Calculated properties

crystal & space group & case & method & result \\
\hline
IrF3 & R-3c & interstitial Ir & HSE06 hybrid DFT & (+/0) CTL above the VBM 0.56 eV; (+/0) CTL below the CBM 2.67 eV \\
Al4 Sc3 Sn4 Y1 & Cm & - & SevenNet-0 (machine-learned potential) & lowest ω$_{opt}$(Γ) (< 0 if imaginary) 59.20 cm^-1 \\